Simulation summary

Task: estimate the r²SCAN+U result for orthorhombic Ni2PtUO8 (Cmmm).
Answer: average volume per atom 11.3 Å³ per atom

Task: estimate the DFT-r2SCAN result for rhombohedral Pt3Ga2S2 (R-3m).
Answer: CIELAB lightness L* 74, CIELAB a* -1, b* 11 and CIELAB chroma C* 11

Q: What does DFT-HSE06 give for a lanthanum interstitial (La_i) in H-type La2Si2O7?
A: The E(+3/+1) - E_VBM is 4.69 eV and the E_CBM - E(+3/+1) is 2.19 eV.

Q: What does r²SCAN with HSE06 band edges give for nitrogen substituting for sulfur (N_S) in orthorhombic CuPdSbS3 (P212121) (site 4a at 0.22 0.13 0.91, in the growth that favours it most)?
A: The E_form (EF at midgap) is 2.83 eV.